Simulation summary

Q: What does r2SCAN, against HSE06's band edges give for the B<sub>C</sub> defect in 3C-SiC (space group F-43m)?
A: The energy separation between the deepest defect level and the nearest band edge is 0.79 eV, the acceptor CTL w.r.t. VBM is 0.79 eV, the classical energy barrier to non-radiative capture at the defect is 1.00 eV and the photon energy at the acceptor emission maximum is 1.12 eV.

Task: estimate the r2SCAN, against HSE06's band edges result for the Va<sub>O</sub> defect in orthorhombic Ca<sub>2</sub>HfO<sub>4</sub> (space group Pbam).
Answer: energy separation between the deepest defect level and the nearest band edge 2.31 eV

Task: estimate the r2SCAN, against HSE06's band edges result for the Mg<sub>Al</sub> defect in triclinic Y<sub>4</sub>Al<sub>4</sub>O<sub>11</sub> (space group P1).
Answer: energy separation between the deepest defect level and the nearest band edge 0.61 eV, acceptor CTL w.r.t. VBM 0.61 eV, classical energy barrier to non-radiative capture at the defect 0.43 eV and photon energy at the acceptor emission maximum 1.25 eV

Q: What does a hydrogen-like model (on r2SCAN+rVV10's band mass) give for interstitial H in AgZnInSe3 (space group Cm) (remark: a hydrogen-like estimate)?
A: The energy separation between the deepest defect level and the nearest band edge is 0.01 eV and the donor transition level below the conduction band minimum is 0.01 eV.

Q: What does a hydrogen-like model (on r2SCAN's band mass) give for the Mg<sub>i</sub> defect in monoclinic ordered CuInSe<sub>0.5</sub>S<sub>1.5</sub> (space group C2) (remark: a hydrogen-like estimate)?
A: The energy separation between the deepest defect level and the nearest band edge is 0.04 eV.